First-principles data

Within r²SCAN, TiCrIr6 (P-6m2, #187) is found to have a cell volume V of 111.0 Å³ and a number of atoms in the cell of 8. Within r²SCAN+U, Mn2FeCrO6 (Ibca, #73) is found to have a volume of the conventional unit cell of 832.0 Å³ and a number of formula units Z of 8. Within MACE-MPA-0 (machine-learned potential), Nb2WMo6 (C2/m, #12) is found to have a unit cell volume (18 atoms) of 292.3 Å³. CdO (Pm-3n) was studied in N12, where its cell volume V equals 240.3 Å³ and its number of atoms in the cell equals 12.